Computed values

| formula | space group | case | method | adsorption energy of whole N2 in r2SCAN [eV] |
|---|---|---|---|---|
| rhombohedral NdPaC2 | R-3m | (10-14) slab | DFT-r2SCAN | -0.53 |